First-principles data

Ti4Mn3Fe [I4/mmm], I4/mmm order with 42% unlike pairs; mBEEF (remark: doubtful: it includes the strain energy of another functional's geometry); relative energy E_rel (reference: P4/mmm ordering) -2.144 meV/atom